Computed values

1. tetragonal Sc-Mg-Ag compound Sc2MgAg [P4/mmm, tetragonal]: r2SCAN unscreened free-electron (Drude) plasma energy 4.06 eV, minimum unscreened plasma energy over polarizations 3.44 eV, lowest bulk plasmon energy 11.59 eV, −Re(ε)/Im(ε) at a wavelength of 633 nm 0.24, solar absorptance αs (opaque) 43 %, daylight transmittance of a 10 nm film 34 %
2. rhombohedral lanthanum nickel oxide (LaNiO3) [R-3c, rhombohedral]: r2SCAN+U unscreened free-electron (Drude) plasma energy 2.94 eV, minimum unscreened plasma energy over polarizations 2.89 eV, lowest bulk plasmon energy 10.75 eV, solar absorptance αs (opaque) 70 %, daylight transmittance of a 10 nm film 74 %, hyperbolic spectral bandwidth Δ(ħω) 0.00 eV
3. tetragonal Ni-Cu-Au compound NiCu4Au5 [P4/mmm, tetragonal]: r2SCAN unscreened free-electron (Drude) plasma energy 7.01 eV, minimum unscreened plasma energy over polarizations 6.79 eV, −Re(ε)/Im(ε) at a wavelength of 633 nm 1.1, solar absorptance αs (opaque) 25 %, daylight transmittance of a 10 nm film 36 %, hyperbolic spectral bandwidth Δ(ħω) 0.00 eV
4. tetragonal Y-Mg-Ir-Sn compound Y2MgIr4Sn3 [P-4m2, tetragonal]: r2SCAN unscreened free-electron (Drude) plasma energy 3.78 eV, minimum unscreened plasma energy over polarizations 3.25 eV, lowest bulk plasmon energy 15.65 eV, solar absorptance αs (opaque) 45 %, daylight transmittance of a 10 nm film 27 %, hyperbolic spectral bandwidth Δ(ħω) 0.00 eV
5. tetragonal Sr-Sc-Ni compound SrSc4Ni5 [P4/mmm, tetragonal]: r2SCAN unscreened free-electron (Drude) plasma energy 4.74 eV, minimum unscreened plasma energy over polarizations 2.48 eV, lowest bulk plasmon energy 12.43 eV, −Re(ε)/Im(ε) at a wavelength of 633 nm 0.25, solar absorptance αs (opaque) 40 %, daylight transmittance of a 10 nm film 44 %
6. hexagonal Cu-Zn compound CuZn5 [P-62m, hexagonal]: r2SCAN unscreened free-electron (Drude) plasma energy 7.75 eV, minimum unscreened plasma energy over polarizations 7.37 eV, lowest bulk plasmon energy 12.08 eV, solar absorptance αs (opaque) 27 %, daylight transmittance of a 10 nm film 9 %, hyperbolic spectral bandwidth Δ(ħω) 0.00 eV
7. monoclinic calcium lanthanum yttrium telluride (Ca3LaY2Te6) [C2/m, monoclinic]: r2SCAN+rVV10 unscreened free-electron (Drude) plasma energy 3.78 eV, minimum unscreened plasma energy over polarizations 3.10 eV, lowest bulk plasmon energy 1.58 eV, above-plasmon transparency window width 0.00 eV, solar absorptance αs (opaque) 64 %, daylight transmittance of a 10 nm film 81 %
8. MoAl12 [Im-3]: r2SCAN unscreened free-electron (Drude) plasma energy 3.76 eV, lowest bulk plasmon energy 16.95 eV, −Re(ε)/Im(ε) at a wavelength of 633 nm 0.24, solar absorptance αs (opaque) 30 %, daylight transmittance of a 10 nm film 9 %, mean imaginary dielectric constant ε₂ due to interband transitions at wavelengths of 800 to 2500 nm 70
9. orthorhombic Ba-Mg-Zn compound Ba6MgZn5 [Cmmm, orthorhombic]: r2SCAN unscreened free-electron (Drude) plasma energy 3.91 eV, minimum unscreened plasma energy over polarizations 3.72 eV, lowest bulk plasmon energy 8.26 eV, −Re(ε)/Im(ε) at a wavelength of 633 nm 0.16, solar absorptance αs (opaque) 37 %, daylight transmittance of a 10 nm film 33 %
10. ScZrAu6 [Pmm2]: r2SCAN unscreened free-electron (Drude) plasma energy 4.14 eV, minimum unscreened plasma energy over polarizations 3.74 eV, lowest bulk plasmon energy 11.52 eV, solar absorptance αs (opaque) 43 %, daylight transmittance of a 10 nm film 30 %, hyperbolic spectral bandwidth Δ(ħω) 0.00 eV
11. hexagonal La-Pt-Al compound LaPt2Al3 [P6/mmm, hexagonal]: r2SCAN unscreened free-electron (Drude) plasma energy 5.80 eV, minimum unscreened plasma energy over polarizations 5.71 eV, lowest bulk plasmon energy 14.92 eV, −Re(ε)/Im(ε) at a wavelength of 633 nm 0.39, solar absorptance αs (opaque) 38 %, daylight transmittance of a 10 nm film 33 %
12. rhombohedral scandium aluminum germanide (Sc2Al3Ge) [R-3m, rhombohedral]: r2SCAN unscreened free-electron (Drude) plasma energy 3.22 eV, minimum unscreened plasma energy over polarizations 3.04 eV, lowest bulk plasmon energy 15.67 eV, solar absorptance αs (opaque) 40 %, daylight transmittance of a 10 nm film 14 %, hyperbolic spectral bandwidth Δ(ħω) 0.00 eV
13. orthorhombic lanthanum copper antimonide (LaCu2Sb2) [Cmcm, orthorhombic]: r2SCAN unscreened free-electron (Drude) plasma energy 4.06 eV, minimum unscreened plasma energy over polarizations 1.35 eV, lowest bulk plasmon energy 14.21 eV, solar absorptance αs (opaque) 46 %, daylight transmittance of a 10 nm film 28 %, hyperbolic spectral bandwidth Δ(ħω) 0.28 eV
14. monoclinic Ba-Pd-Au compound Ba3Pd2Au4 [C2/m, monoclinic]: r2SCAN unscreened free-electron (Drude) plasma energy 3.50 eV, minimum unscreened plasma energy over polarizations 2.52 eV, lowest bulk plasmon energy 7.65 eV, solar absorptance αs (opaque) 57 %, daylight transmittance of a 10 nm film 41 %, hyperbolic spectral bandwidth Δ(ħω) 0.00 eV
15. Sr2AgGa5 [Cmcm]: r2SCAN unscreened free-electron (Drude) plasma energy 3.39 eV, minimum unscreened plasma energy over polarizations 2.29 eV, lowest bulk plasmon energy 12.05 eV, −Re(ε)/Im(ε) at a wavelength of 633 nm 0.08, solar absorptance αs (opaque) 39 %, daylight transmittance of a 10 nm film 21 %
16. tetragonal Pd-Ta-In compound Pd2TaIn [P4/mmm, tetragonal]: r2SCAN unscreened free-electron (Drude) plasma energy 6.15 eV, minimum unscreened plasma energy over polarizations 5.85 eV, lowest bulk plasmon energy 11.74 eV, −Re(ε)/Im(ε) at a wavelength of 633 nm 0.26, solar absorptance αs (opaque) 37 %, daylight transmittance of a 10 nm film 34 %
17. orthorhombic hafnium titanium nickel silicide (Hf2TiNi4Si4) [Immm, orthorhombic]: r2SCAN unscreened free-electron (Drude) plasma energy 1.93 eV, minimum unscreened plasma energy over polarizations 1.29 eV, lowest bulk plasmon energy 19.33 eV, solar absorptance αs (opaque) 47 %, daylight transmittance of a 10 nm film 25 %, hyperbolic spectral bandwidth Δ(ħω) 0.00 eV
18. orthorhombic Ba-Zn compound BaZn3 [Pmmn, orthorhombic]: r2SCAN unscreened free-electron (Drude) plasma energy 4.37 eV, minimum unscreened plasma energy over polarizations 1.99 eV, lowest bulk plasmon energy 9.38 eV, −Re(ε)/Im(ε) at a wavelength of 633 nm 0.48, solar absorptance αs (opaque) 38 %, daylight transmittance of a 10 nm film 40 %
19. monoclinic Mg-Pd-Sn compound Mg2Pd4Sn3 [C2/m, monoclinic]: r2SCAN unscreened free-electron (Drude) plasma energy 5.44 eV, lowest bulk plasmon energy 13.82 eV, −Re(ε)/Im(ε) at a wavelength of 633 nm 0.32, solar absorptance αs (opaque) 37 %, daylight transmittance of a 10 nm film 33 %, hyperbolic spectral bandwidth Δ(ħω) 0.00 eV
20. orthorhombic Ca-Mg-Al compound CaMg7Al5 [Imm2, orthorhombic]: r2SCAN unscreened free-electron (Drude) plasma energy 5.10 eV, minimum unscreened plasma energy over polarizations 4.32 eV, lowest bulk plasmon energy 12.42 eV, −Re(ε)/Im(ε) at a wavelength of 633 nm 1.2, solar absorptance αs (opaque) 19 %, daylight transmittance of a 10 nm film 17 %
21. tetragonal lanthanum yttrium scandium oxide (La2YScO) [P4/mmm, tetragonal]: r2SCAN+rVV10 unscreened free-electron (Drude) plasma energy 3.89 eV, minimum unscreened plasma energy over polarizations 3.71 eV, lowest bulk plasmon energy 8.24 eV, −Re(ε)/Im(ε) at a wavelength of 633 nm 0.37, solar absorptance αs (opaque) 37 %, daylight transmittance of a 10 nm film 28 %
22. monoclinic Sr-Ir-In compound SrIrIn [C2/m, monoclinic]: r2SCAN unscreened free-electron (Drude) plasma energy 3.76 eV, minimum unscreened plasma energy over polarizations 2.36 eV, lowest bulk plasmon energy 11.70 eV, solar absorptance αs (opaque) 49 %, daylight transmittance of a 10 nm film 28 %, hyperbolic spectral bandwidth Δ(ħω) 0.00 eV
23. orthorhombic Sc-Zn-In compound ScZnIn2 [Ama2, orthorhombic]: r2SCAN unscreened free-electron (Drude) plasma energy 4.34 eV, lowest bulk plasmon energy 12.46 eV, −Re(ε)/Im(ε) at a wavelength of 633 nm 0.28, solar absorptance αs (opaque) 35 %, daylight transmittance of a 10 nm film 17 %, hyperbolic spectral bandwidth Δ(ħω) 0.00 eV
24. YPtCuIn [F-43m]: r2SCAN unscreened free-electron (Drude) plasma energy 5.53 eV, lowest bulk plasmon energy 12.46 eV, −Re(ε)/Im(ε) at a wavelength of 633 nm 1.0, solar absorptance αs (opaque) 35 %, daylight transmittance of a 10 nm film 47 %, mean imaginary dielectric constant ε₂ due to interband transitions at wavelengths of 800 to 2500 nm 34
25. BiGe4Te5 [Immm]: r2SCAN+rVV10 unscreened free-electron (Drude) plasma energy 4.26 eV, minimum unscreened plasma energy over polarizations 3.93 eV, lowest bulk plasmon energy 5.92 eV, −Re(ε)/Im(ε) at a wavelength of 633 nm 0.89, solar absorptance αs (opaque) 23 %, daylight transmittance of a 10 nm film 9 %
26. hexagonal Ba-Ca-In-Al compound Ba4CaInAl5 [P-6m2, hexagonal]: r2SCAN unscreened free-electron (Drude) plasma energy 2.52 eV, lowest bulk plasmon energy 10.14 eV, −Re(ε)/Im(ε) at a wavelength of 633 nm 0.06, solar absorptance αs (opaque) 46 %, daylight transmittance of a 10 nm film 30 %, hyperbolic spectral bandwidth Δ(ħω) 0.00 eV
27. monoclinic palladium gallium selenide (Pd8Ga2Se) [C2/m, monoclinic]: r2SCAN unscreened free-electron (Drude) plasma energy 3.71 eV, minimum unscreened plasma energy over polarizations 3.03 eV, −Re(ε)/Im(ε) at a wavelength of 633 nm 0.07, solar absorptance αs (opaque) 42 %, daylight transmittance of a 10 nm film 26 %, hyperbolic spectral bandwidth Δ(ħω) 0.00 eV
28. Sc4PS3 [Cmmm]: r2SCAN unscreened free-electron (Drude) plasma energy 4.90 eV, minimum unscreened plasma energy over polarizations 4.49 eV, lowest bulk plasmon energy 2.15 eV, above-plasmon transparency window width 0.00 eV, −Re(ε)/Im(ε) at a wavelength of 633 nm 0.85, solar absorptance αs (opaque) 42 %
29. orthorhombic Hf-Ru-Zn compound Hf4Ru3Zn [Pmmm, orthorhombic]: r2SCAN unscreened free-electron (Drude) plasma energy 3.36 eV, minimum unscreened plasma energy over polarizations 2.80 eV, lowest bulk plasmon energy 15.49 eV, solar absorptance αs (opaque) 45 %, daylight transmittance of a 10 nm film 21 %, hyperbolic spectral bandwidth Δ(ħω) 0.00 eV
30. rhombohedral Sc-Ru-Pd-In compound Sc4RuPd2In [R-3m, rhombohedral]: r2SCAN unscreened free-electron (Drude) plasma energy 4.67 eV, minimum unscreened plasma energy over polarizations 4.57 eV, lowest bulk plasmon energy 12.21 eV, solar absorptance αs (opaque) 42 %, daylight transmittance of a 10 nm film 36 %, hyperbolic spectral bandwidth Δ(ħω) 0.00 eV
31. monoclinic La-Pt-Au compound La6Pt5Au [C2/m, monoclinic]: r2SCAN unscreened free-electron (Drude) plasma energy 4.44 eV, minimum unscreened plasma energy over polarizations 4.39 eV, lowest bulk plasmon energy 2.52 eV, above-plasmon transparency window width 0.00 eV, −Re(ε)/Im(ε) at a wavelength of 633 nm 1.1, solar absorptance αs (opaque) 40 %
32. rhombohedral Sr-Mg-Zn-In compound SrMg2ZnIn4 [R-3m, rhombohedral]: r2SCAN unscreened free-electron (Drude) plasma energy 4.40 eV, minimum unscreened plasma energy over polarizations 3.31 eV, lowest bulk plasmon energy 10.91 eV, −Re(ε)/Im(ε) at a wavelength of 633 nm 0.80, solar absorptance αs (opaque) 23 %, daylight transmittance of a 10 nm film 16 %